1. Y2In2AlN5 in R-3m: DFT-PBEsol conventional cell volume (hexagonal axes) 372.0 Å³, number of atoms in the cell 30
2. YZrCu in P4/nmm: DFT (r2SCAN) conventional cell volume 135.7 Å³, number of formula units Z 2
3. FeNi5Pt in Imm2: DFT-PBEsol conventional cell volume (Z = 2) 158.2 Å³
4. Cu4Ga3AlSe8 in P1: DFT (r2SCAN) conventional cell volume 348.2 Å³, number of formula units Z 1
5. ZrTiGe in I4/mmm: TPSS conventional cell volume (Z = 4) 212.4 Å³, volume per atom 17.70 Å³
6. Pb3AsO4F3 in P1: SevenNet-0 (machine-learned potential) conventional cell volume (Z = 1) 224.7 Å³
7. Zn3In2Te6 in R3: hybrid DFT (HSE06) conventional cell volume (hexagonal axes) 1071 Å³, number of formula units Z 3
8. delafossite CuScO2 in R-3m: PET-MAD-S 1.6 (machine-learned potential) conventional cell volume (hexagonal axes, 12 atoms) 152.4 Å³, volume per atom 12.70 Å³
9. Fe2O3 in R-3c: DFT-PBEsol conventional cell volume (hexagonal axes) 251.2 Å³, number of formula units Z 6
10. Sc3VRu4 in R-3m: DFT-PBEsol conventional cell volume (hexagonal axes) 363.0 Å³, number of formula units Z 3
11. Cd3ZnS3Se in R3m: Stillinger-Weber (force field) conventional cell volume (hexagonal axes, 24 atoms) 582.1 Å³
12. C2H4As4 in Cc: PET-MAD-S 1.6+D3(BJ) (machine-learned potential) conventional cell volume (40 atoms) 627.9 Å³
13. CsCl-type TiRu: PET-OMAD-S (machine-learned potential) conventional cell volume (Z = 1) 28.21 Å³
14. GaAlSb2 in R3m: PET-OMat-S (machine-learned potential) conventional cell volume (hexagonal axes) 361.6 Å³, number of formula units Z 3
15. KAt in P63/mmc: DFT (r2SCAN) conventional cell volume 240.7 Å³, number of atoms in the cell 4, volume per atom 60.18 Å³
16. Pb3Fe2O4Cl2 in I4/mmm: DFT-PBEsol conventional cell volume 357.1 Å³, number of formula units Z 2, volume per atom 16.23 Å³
17. BaHfN2 in P4/nmm: DFT-PBEsol conventional cell volume 140.0 Å³, number of formula units Z 2
18. Ba3ZrSn2O9 in Cmmm: DFT-PBE conventional cell volume 445.6 Å³, number of atoms in the cell 30
19. TiPtSi2 in Pmn21: PET-OMat-S (machine-learned potential) conventional cell volume 116.4 Å³, number of atoms in the cell 8, volume per atom 14.55 Å³
20. MgPtP in F-43m: DFT (r2SCAN) conventional cell volume 205.4 Å³, number of atoms in the cell 12, volume per atom 17.12 Å³
21. Sr2ZnAs2 in I4/mmm: DFT (r2SCAN) conventional cell volume 320.0 Å³, number of atoms in the cell 10, volume per atom 32.00 Å³
22. Cd2ZnSeTe2 in Cmc21: DFT (r2SCAN) conventional cell volume (24 atoms) 734.4 Å³
23. CdSn2As2 in R-3m: DFT (r2SCAN) conventional cell volume (hexagonal axes, Z = 3) 370.3 Å³, volume per atom 24.69 Å³
24. Zr3Se4Te2 in P-3m1: rev-vdW-DF2 conventional cell volume (9 atoms) 247.7 Å³